crystal & space group & method & specific heat at 300 K [J/(g K)] \\
\hline
8H-CSi & - & r2SCAN meta-GGA & 0.671 \\
GeIn₄S₄ & Pa3̄ & r2SCAN meta-GGA & 0.316 \\
B₂BaHfO₆ & R3̄c & r2SCAN meta-GGA & 0.380 \\
FeSi-type RuSi & P2₁3 & r2SCAN meta-GGA & 0.334 \\
ordered In₀.₇₅Al₀.₂₅N & Cm & r2SCAN meta-GGA & 0.349 \\
AlCuTe₂ & I4̄2d & r²SCAN+rVV10 & 0.273 \\
spinel Ga₂O₄Zn & Fd3̄m & r2SCAN meta-GGA & 0.495 \\
α-quartz GeO₂ & - & r2SCAN meta-GGA & 0.502 \\
ordered Ga₀.₅Al₀.₅N & P3m1 & r2SCAN meta-GGA & 0.526 \\
chalcopyrite As₂CdSi & - & r2SCAN meta-GGA & 0.314 \\